Calculated properties

crystal & symmetry & theory & effective mass of electrons [m0] \\
\hline
Sb4Se4I3Cl & Cm & HSE06+D3(BJ) & 0.29 \\